First-principles data

| Formula | Space group | Theory | Result |
|---|---|---|---|
| Rb2UF6 (rubidium uranium fluoride) | P-62m | BEEF-vdW | conventional cell volume 162.7 Å³; number of formula units Z 1 |
| LiBaB9O15 | R-3c | r2SCAN+D4 | conventional cell volume (hexagonal axes) 1778 Å³; number of formula units Z 6; volume per atom 11.40 Å³ |
| PX-phase PbTiO3 | - | GGA-PBE | conventional cell volume 610.8 Å³; number of atoms in the cell 40 |
| KLiFe2Cl8 (potassium lithium iron chloride) | C2/m | r2SCAN+U+rVV10 | conventional cell volume 636.2 Å³; number of formula units Z 2; volume per atom 26.51 Å³ |
| RbNbO3 (rubidium niobium oxide) | P4mm | r2SCAN+rVV10 | conventional cell volume (5 atoms) 67.85 Å³ |
| In6TaVO8 (indium tantalum vanadium oxide) | Pmm2 | HSE | conventional cell volume 318.8 Å³; number of formula units Z 1; volume per atom 19.92 Å³ |
| Hf3TiGe2 (hafnium titanium germanide) | Fmm2 | PET-OMat-S (machine-learned potential) | conventional cell volume 450.0 Å³; number of formula units Z 4; volume per atom 18.75 Å³ |
| CoGa2 intermetallic | P4/mmm | r²SCAN | conventional cell volume (3 atoms) 43.82 Å³ |